With r2SCAN+rVV10, we obtain for tetragonal lithium tetrafluoroaluminate [I-4] a unit cell volume (Z = 2) of 250.2 Å³ and a volume per atom of 20.85 Å³.
With r2SCAN+rVV10, we obtain for triclinic Cu3AuAl4Te8 [P1] a unit cell volume of 442.2 Å³ and a number of formula units Z of 1.
Calculations on monoclinic Ge4SSe2Te [Cm] with rev-vdW-DF2 yield a unit cell volume of 771.9 Å³ and a number of formula units Z of 4.
With PET-OMat-S (machine-learned potential), we obtain for hexagonal AlP2 [P6/mmm] a unit cell volume (3 atoms) of 48.55 Å³ and a volume per atom of 16.18 Å³.
Calculations on BaAl2ZrO6 [P4/mmm] with DFT-PBE yield a unit cell volume of 108.1 Å³ and a number of atoms in the cell of 10.
Calculations on NbPtGe [Pnma] with DFT-PBEsol yield a unit cell volume (Z = 4) of 188.7 Å³.
Calculations on Ti6N [P-31m] with DFT-PBEsol yield a unit cell volume of 104.7 Å³, a number of atoms in the cell of 7 and a volume per atom of 14.95 Å³.
Calculations on Ag2InAsS4 [Fmm2] with DFT-PBEsol yield a unit cell volume of 717.4 Å³ and a number of formula units Z of 4.
With DFT-PBEsol, we obtain for monoclinic In5As4Sb [Cm] a unit cell volume of 584.3 Å³, a number of atoms in the cell of 20 and a volume per atom of 29.22 Å³.
Calculations on KAgZrF6 [P312] with DFT-PBEsol yield a unit cell volume of 167.5 Å³, a number of formula units Z of 1 and a volume per atom of 18.61 Å³.
With DFT (LDA), we obtain for rhombohedral AuCoS2 [R-3m] a unit cell volume (hexagonal axes) of 190.0 Å³ and a number of formula units Z of 3.
With DFT-r2SCAN, we obtain for monoclinic ZrNb5C6 [C2/m] a unit cell volume (24 atoms) of 276.2 Å³.